Simulation summary

Compound, Symmetry, Functional, Result
TaHfMoP3, R3, r2SCAN, "unit cell volume (hexagonal axes, Z = 3) 287.9 Å³"
Np(PO4)F, P21/c, r2SCAN, volume of the conventional unit cell (28 atoms) 380.5 Å³